First-principles data

## Ir2InB2 (space group I4/mmm)
r2SCAN results
cell volume V (10 atoms): 126.3 Å³
volume per atom: 12.63 Å³

## MgSc2HfTe6 (space group P-31m)
r2SCANh results
cell volume V (Z = 2): 607.4 Å³
volume per atom: 30.37 Å³

## Ni2ZrGe (space group Pnma)
r2SCAN results
cell volume V (16 atoms): 228.5 Å³

## Sc6BiSb3Te2 (space group C2)
MACE-MPA-0 (machine-learned potential) results
cell volume V (Z = 2): 622.5 Å³
volume per atom: 25.94 Å³

## L12 NiAu3
PET-OMAD-S (machine-learned potential) results
cell volume V (4 atoms): 61.32 Å³

## Zr4Si5Ge3 (space group Cm)
r2SCAN results
cell volume V: 415.6 Å³
number of formula units Z: 2

## LaAg2Bi2 (space group Cmcm)
r2SCAN+rVV10 results
cell volume V: 516.8 Å³
number of formula units Z: 4

## ErAl2Si2 (space group P-3m1)
PBEsol results
cell volume V (5 atoms): 96.40 Å³